| Formula | Space group | Case | Method | Result |
|---|---|---|---|---|
| NbW<sub>4</sub>Mo | C2/m | under 6 GPa pressure | GGA-PBEsol | average DOS within approximately ±0.2 eV of the Fermi level 0.403 states/eV per atom |
| Zr<sub>4</sub>InAsN<sub>2</sub> | P-6m2 | - | r²SCAN | nearest-neighbour Zr–N distance 2.28 Å; nearest-neighbour Zr–As distance 2.71 Å; nearest-neighbour Zr–In distance 3.13 Å |
| CaMg<sub>14</sub>Zr | P-6m2 | - | r²SCAN | Ca-3d N(E<sub>F</sub>) per eV per Ca atom 0.79; Zr-4d N(E<sub>F</sub>) per eV per Zr atom 2.26 |
| ZrCu4Cd | F-43m | - | PET-OMat-S (machine-learned potential) | lowest Γ-point phonon frequency excluding acoustic modes (imaginary reported as negative) 105.6 cm⁻¹ |